Calculated properties

According to r2SCAN+U, PdFeNi₂O₆ in R3, No. 146 has a MFP above which phonons contribute half of κ_L at 300 K from the Boltzmann transport equation with r²SCAN+U of 64.4 nm and a four-phonon contribution to the total scattering rate of heat-carrying phonons at 300 K (BTE, r2SCAN+U) of 2.0 %.
At the r2SCAN+U level, Mg2VSbO6 in R3 shows a MFP above which phonons contribute half of κ_L at 300 K from the Boltzmann transport equation with r²SCAN+U of 58.6 nm and a four-phonon contribution to the total scattering rate of heat-carrying phonons at 300 K (BTE, r2SCAN+U) of 3.0 %.